formula	symmetry	functional	result
barium calcium cadmium chloride (BaCa₂CdCl₈)	P2/m	r2SCAN+rVV10 shifted to the HSE06 gap	refractive index n (λ → ∞) 1.71; clamped-ion dielectric permittivity ε(∞) 2.91; RI at 589 nm 1.73; optical birefringence (λ → ∞) 0.025; Δn at 589 nm 0.026; reciprocal dispersive power 42
Cs2AuTaS4	Fddd	r2SCAN+rVV10 shifted to the HSE06 gap	refractive index n (λ → ∞) 2.16; clamped-ion dielectric permittivity ε(∞) 4.67; RI at 589 nm 2.28; optical birefringence (λ → ∞) 0.168; Δn at 589 nm 0.198; reciprocal dispersive power 12
francium barium zinc fluoride (FrBa₂Zn₂F₉)	R3m	r2SCAN shifted to the HSE06 gap + spin-orbit coupling	refractive index n (λ → ∞) 1.58; clamped-ion dielectric permittivity ε(∞) 2.50; RI at 589 nm 1.59; optical birefringence (λ → ∞) 0.001; Δn at 589 nm 0.001; reciprocal dispersive power 84
CeI₂F	P6₃/mmc	r2SCAN+rVV10 shifted to the HSE06 gap	refractive index n (λ → ∞) 1.96; clamped-ion dielectric permittivity ε(∞) 3.82; RI at 589 nm 2.00; optical birefringence (λ → ∞) 0.047; Δn at 589 nm 0.049; reciprocal dispersive power 33
cubic antiperovskite Ca₃BiN	-	r2SCAN shifted to the HSE06 gap	refractive index n (λ → ∞) 3.00; clamped-ion dielectric permittivity ε(∞) 8.99; RI at 589 nm 3.38; threshold energy for direct absorption of 1 per micrometer 1.07 eV; computed absorption threshold measured from the band-gap energy 0.02 eV; threshold energy for direct absorption of 10 per micrometer 2.21 eV
Ca₄O₃(OH)₂	P3̄m1	r2SCAN+rVV10 shifted to the HSE06 gap	refractive index n (λ → ∞) 1.75; clamped-ion dielectric permittivity ε(∞) 3.05; RI at 589 nm 1.77; optical birefringence (λ → ∞) 0.011; Δn at 589 nm 0.013; reciprocal dispersive power 46
potassium indium plutonium fluoride (K₂InPuF₈)	I4̄m2	r2SCAN shifted to the HSE06 gap	refractive index n (λ → ∞) 1.53; clamped-ion dielectric permittivity ε(∞) 2.34; RI at 589 nm 1.55; optical birefringence (λ → ∞) 0.018; Δn at 589 nm 0.022; reciprocal dispersive power 41
bismuth iron sulfide (Bi₄FeS₇)	C2/m	r2SCAN shifted to the HSE06 gap	refractive index n (λ → ∞) 3.25; clamped-ion dielectric permittivity ε(∞) 10.5; RI at 589 nm 3.80; optical birefringence (λ → ∞) 0.394; Δn at 589 nm 0.800; threshold energy for direct absorption of 1 per micrometer 2.05 eV
barium zinc arsenide (BaZn₂As₂)	Fddd	r2SCAN+rVV10 shifted to the HSE06 gap	refractive index n (λ → ∞) 3.42; clamped-ion dielectric permittivity ε(∞) 11.7; RI at 589 nm 4.49; optical birefringence (λ → ∞) 0.221; Δn at 589 nm 0.469; threshold energy for direct absorption of 1 per micrometer 1.64 eV
Rb₂Al₂O(OH)₆	Aea2	r2SCAN shifted to the HSE06 gap	refractive index n (λ → ∞) 1.51; clamped-ion dielectric permittivity ε(∞) 2.29; RI at 589 nm 1.52; optical birefringence (λ → ∞) 0.008; Δn at 589 nm 0.008; reciprocal dispersive power 72
C₁₈H₁₈N₂O	P1̄	r2SCAN+rVV10 shifted to the HSE06 gap	refractive index n (λ → ∞) 1.82; clamped-ion dielectric permittivity ε(∞) 3.30; RI at 589 nm 1.89; optical birefringence (λ → ∞) 0.279; Δn at 589 nm 0.362; reciprocal dispersive power 13
francium potassium europium bromide (Fr₂KEuBr₆)	Fm3̄m	r2SCAN+rVV10 shifted to the HSE06 gap	refractive index n (λ → ∞) 1.76; clamped-ion dielectric permittivity ε(∞) 3.10; RI at 589 nm 1.44; threshold energy for direct absorption of 1 per micrometer 1.82 eV; computed absorption threshold measured from the band-gap energy 0.08 eV; threshold energy for direct absorption of 10 per micrometer 1.99 eV